Calculated properties

When the magnesium manganese fluoride MgMn2F8 in I422, tetragonal is calculated with PBE+U, the unit cell volume (Z = 2) is 275.0 Å³ and the volume per atom is 12.50 Å³.
When MgNi2P2 in Fmmm is calculated with r2SCAN, the unit cell volume (Z = 4) is 262.1 Å³.
When the tin silicide Sn7Si5 in P3m1, trigonal is calculated with GFN1-xTB (tight binding), the unit cell volume (12 atoms) is 338.0 Å³.
When Y3Sb2Te in P-3m1, trigonal is calculated with SG4, the unit cell volume (6 atoms) is 170.6 Å³.
When the Fe-Co-Ni compound Fe3Co2Ni in P-3m1, trigonal is calculated with PBE, the cell volume is 69.60 Å³, the number of atoms in the cell is 6 and the volume per atom is 11.60 Å³.
We ran LDA on VMo2N3 in R32 and found that its conventional cell volume (hexagonal axes) is 166.2 Å³, its number of atoms in the cell is 18 and its volume per atom is 9.233 Å³.
When BSb in Fmm2 is calculated with LDA, the cell volume is 175.8 Å³ and the number of formula units Z is 4.
We ran PET-OMAD-S (machine-learned potential) on Ta2NbW5C2N6 in I4mm (remark: doubtful: it relaxed to a cell whose proportions differ from the given one's by over 8%) and found that its unit cell volume is 337.5 Å³ and its number of formula units Z is 2.
We ran PBEsol on Zr2N2S in I4/mmm, tetragonal and found that its cell volume is 202.4 Å³ and its number of atoms in the cell is 10.
We ran PET-OMat-S (machine-learned potential) on the strontium iron oxide SrFeO2 in P4/mmm, tetragonal and found that its unit-cell volume is 57.33 Å³ and its number of atoms in the cell is 4.
When the hafnium tungsten silicide HfWSi in P3m1, trigonal is calculated with PET-MAD-S 1.6 (machine-learned potential), the cell volume V is 53.20 Å³, the number of atoms in the cell is 3 and the volume per atom is 17.73 Å³.
When ordered Ga0.25Al0.75N in Pmn2_1, orthorhombic is calculated with r2SCAN+D3(BJ)-ATM, the unit cell volume is 169.2 Å³ and the number of atoms in the cell is 16.
We ran LDA on rock-salt scandium nitride and found that its conventional cell volume (8 atoms) is 87.00 Å³.
We ran HSE06 on Nb10Sn7 in P-31m and found that its volume of the conventional unit cell is 330.7 Å³ and its number of formula units Z is 1.
We ran r2SCAN+SOC on the Ti-Nb-Ru compound TiNb2Ru3 in P4/mmm, tetragonal and found that its unit cell volume (6 atoms) is 91.77 Å³ and its volume per atom is 15.29 Å³.
We ran LDA on C2H3As in Cmc2_1, orthorhombic and found that its unit cell volume is 280.2 Å³, its number of atoms in the cell is 24 and its volume per atom is 11.68 Å³.